Calculations on Al3MgLa2 (R-3m) with DFT (r2SCAN) yield a states at the Fermi level of 0.52 per eV per atom.
Calculations on AlNb4B (P4/mcc) with DFT (r2SCAN) yield a states at the Fermi level of 0.55 per eV per atom.
With DFT (r2SCAN), we obtain for ZnMn2Cr (Fm-3m) a states at the Fermi level of 0.44 per eV per atom.
Calculations on GaCuTi4N2 (P-6m2) with DFT (r2SCAN) yield a states at the Fermi level of 0.55 per eV per atom.
With DFT (r2SCAN), we obtain for Zr3Ti2TaN6 (C2/m) a states at the Fermi level of 0.40 per eV per atom.
Calculations on Pd2Sc3 (P4/mbm) with DFT (r2SCAN) yield a states at the Fermi level of 0.69 per eV per atom.
With DFT (r2SCAN), we obtain for Rh4Ca2Sb3As (P-4m2) a states at the Fermi level of 0.56 per eV per atom.
Calculations on Y2Mg3Ni2 (Cmmm) with DFT (r2SCAN) yield a states at the Fermi level of 0.63 per eV per atom.
Calculations on AcRh2Si (Cmcm) with DFT (r2SCAN) yield a states at the Fermi level of 0.43 per eV per atom.
With DFT (r2SCAN), we obtain for Al12RuMn (Amm2) a states at the Fermi level of 0.23 per eV per atom.
Calculations on FeCoRh6 (P4/mmm) with DFT (r2SCAN) yield a states at the Fermi level of 0.82 per eV per atom.
With DFT (r2SCAN), we obtain for Ir2AcBa3O9 (P63/mmc) a states at the Fermi level of 0.34 per eV per atom.
With DFT (r2SCAN), we obtain for Ga5Yb (I4/mmm) a states at the Fermi level of 0.29 per eV per atom.
Calculations on Al2Ga3Ag6 (R-3m) with DFT (r2SCAN) yield a states at the Fermi level of 0.32 per eV per atom.
With DFT (r2SCAN), we obtain for Sr2InGa2 (P4/mbm) a states at the Fermi level of 0.75 per eV per atom.
Calculations on Zn3Ir2La2 (C2/m) with DFT (r2SCAN) yield a states at the Fermi level of 0.49 per eV per atom.
Calculations on Rb2Hg2Bi (Immm) with r2SCAN+rVV10 yield a states at the Fermi level of 0.30 per eV per atom.
With DFT (r2SCAN), we obtain for Rh5Mg2GeSi2 (P4/mbm) a states at the Fermi level of 0.25 per eV per atom.
Calculations on Y3S2 (R-3m) with DFT (r2SCAN) yield a states at the Fermi level of 0.35 per eV per atom.
Calculations on Zn9MgCa2 (R-3m) with DFT (r2SCAN) yield a states at the Fermi level of 0.38 per eV per atom.
Calculations on Pd2Ni6N (Fm-3m) with DFT (r2SCAN) yield a states at the Fermi level of 1.21 per eV per atom.
Calculations on FeTi2 (Cmcm) with DFT (r2SCAN) yield a states at the Fermi level of 0.71 per eV per atom.
With DFT (r2SCAN), we obtain for Zr10CrSb4As (I422) a states at the Fermi level of 0.71 per eV per atom.
With DFT (r2SCAN), we obtain for Zr4Ru2N (Fd-3m) a states at the Fermi level of 0.36 per eV per atom.